Crystal; Symmetry; Method; Result
Ni2GaSn3; Fd-3m; PBE; "conventional cell volume 1809 Å³; number of atoms in the cell 96; volume per atom 18.84 Å³"
Mg2BiSbO6; R-3; HSE06; conventional cell volume (hexagonal axes, 30 atoms) 376.1 Å³